Task: estimate the PBEsol on HSE06 bands result for holes in 2H-MoSe2.
Answer: drift mobility at 300 K 210 cm²/(V s), weighted carrier mobility at 300 K 170 cm²/(V s), diffusion constant at 300 K 5.4 cm²/s, τm(300 K) 110 fs, acoustic phonon contribution to resistivity (to the nearest 5%) 50 and transport effective mass at 300 K 0.88 m_0

Task: estimate the PBEsol, with independent particles result for WNiB in Pnma (gap: HSE06, wavelength: 365, period: 100, width: 30, height: 150).
Answer: film refractive index at 365 nm 3.06 and extinction coefficient κ of the film at a wavelength of 365 nm 2.96